Calculated properties

| crystal | space group | functional | remark | result |
|---|---|---|---|---|
| monoclinic SrBiGaO<sub>5</sub> | C2/c | r²SCAN + SOC | - | undoped Seebeck coefficient with scattering by density of states (900 K) -880 μV/K |
| monoclinic CuMgInTe<sub>3</sub> | Cm | r²SCAN + SOC | The undoped crystal's own electrons and holes change the coefficient by 10 μV/K or more up to 10¹⁸ per cm³ at 900 K, and the second set's often at heavier doping and lower temperature too. Those values hang on the gap, and on giving electrons and holes the same relaxation time. r2SCAN usually makes a gap too narrow. HSE06 gives these bands a gap of 1.24 eV | undoped Seebeck coefficient with scattering by density of states (600 K) -621 μV/K; undoped Seebeck coefficient with scattering by density of states (900 K) -409 μV/K |
| tetragonal Sr<sub>5</sub>Si<sub>3</sub> | I4/mcm | r²SCAN + SOC | The undoped crystal's own electrons and holes change the coefficient by 10 μV/K or more up to 10²¹ per cm³ at 300 K, up to 10²¹ at 600 K and up to 10²¹ at 900 K, and the second set's often at heavier doping and lower temperature too. Those values hang on the overlap, and on giving electrons and holes the same relaxation time. r2SCAN can close a real gap. HSE06 gives these bands no gap | undoped Seebeck coefficient with scattering by density of states (300 K) 1 μV/K; undoped Seebeck coefficient with scattering by density of states (600 K) -22 μV/K; undoped Seebeck coefficient with scattering by density of states (900 K) -42 μV/K |
| monoclinic Sc<sub>4</sub>GeTe<sub>4</sub> | C2/m | HSE06 + SOC | - | undoped Seebeck coefficient with scattering by density of states (300 K) 12 μV/K; undoped Seebeck coefficient with scattering by density of states (600 K) 26 μV/K; undoped Seebeck coefficient with scattering by density of states (900 K) 30 μV/K |
| Ag3CuIn4Te8 | P-4 | HSE06 + SOC | - | undoped Seebeck coefficient with scattering by density of states (600 K) -638 μV/K; undoped Seebeck coefficient with scattering by density of states (900 K) -422 μV/K |
| 1T-HfS2 | P-3m1 | HSE06 + SOC | - | undoped Seebeck coefficient with scattering by density of states (900 K) 191 μV/K |
| tetragonal Ba<sub>2</sub>Sr<sub>2</sub>Bi<sub>2</sub>S | I4/mmm | r²SCAN + SOC | The undoped crystal's own electrons and holes change the coefficient by 10 μV/K or more up to 10¹⁸ per cm³ at 600 K and up to 10¹⁹ at 900 K, and the second set's often at heavier doping and lower temperature too. Those values hang on the gap, and on giving electrons and holes the same relaxation time. r2SCAN usually makes a gap too narrow | undoped Seebeck coefficient with scattering by density of states (300 K) -523 μV/K; undoped Seebeck coefficient with scattering by density of states (600 K) -296 μV/K; undoped Seebeck coefficient with scattering by density of states (900 K) -203 μV/K |
| CaIn2 | P63/mmc | HSE06 + SOC | - | undoped Seebeck coefficient with scattering by density of states (300 K) 2 μV/K; undoped Seebeck coefficient with scattering by density of states (600 K) 0 μV/K; undoped Seebeck coefficient with scattering by density of states (900 K) -2 μV/K |